- NpLa3O8 [No. 221], element: Np: harmonic phonons in HSE06 (as a correction to r²SCAN's) wavenumber of the lowest-lying q = 0 optical phonon at the HSE06 level (negative for an unstable mode) -148 cm⁻¹, HSE06 hybrid-functional frequency of the top Gamma-point mode excluding the LO shift 645 cm⁻¹, HSE06-calculated lowest vibrational frequency among modes that double the unit cell (negative for an unstable mode) -194 cm⁻¹, frequency of the most unstable phonon mode in HSE06 (negative, or 0 if all modes are stable) -194 cm⁻¹, maximum phonon frequency (HSE06) 645 cm⁻¹